Simulation summary

Within RPBE, a (201̄)-oriented Sn₄Co₃ surface (C2/m) is found to have a hydrogen adsorption energy calculated with the RPBE functional of -0.29 eV, a ΔE_ads(CH₃) at the RPBE level of 0.74 eV and a RPBE adsorption energy of H relative to that of CH₃ of -1.02 eV.
Within RPBE, a (102)-oriented SnIn₂CrAs₄ surface (I4̄2m) (remark: relaxed again to a c axis 11% longer than its try's) is found to have a hydrogen adsorption energy calculated with the RPBE functional of 0.40 eV.